Computed values

Formula & Space group & Method & Result \\
\hline
TaInBa$_{4}$O$_{8}$ & Cmmm & HSE06 & cell volume (Z = 2) 461.4 Å³ \\
Cr$_{4}$Ti$_{4}$CN$_{7}$ & Amm2 & PBEsol & unit cell volume (32 atoms) 287.8 Å³ \\